First-principles data

formula	symmetry	functional	unit cell volume [Å³]	number of atoms in the cell	volume per atom [Å³]
CdSe	No. 36	r²SCAN	230.9	8	28.87